{"compound": "Na3Sc2TiTe6", "space_group": "C2/m, monoclinic", "method": "r2SCAN+rVV10", "total spin moment per formula unit [μB]": 0.00}
{"compound": "Ti2VGeB4", "space_group": "P3m1, trigonal", "method": "DFT (r2SCAN)", "total spin moment per formula unit [μB]": 0.00}
{"compound": "LaIrSbO6", "space_group": "P-31m, trigonal", "method": "MS1", "remark": "another spin order may be lower", "total spin moment per formula unit [μB]": 1.00}
{"compound": "RbMgSb", "space_group": "P4/nmm", "method": "r2SCAN+rVV10", "total spin moment per formula unit [μB]": 0.00}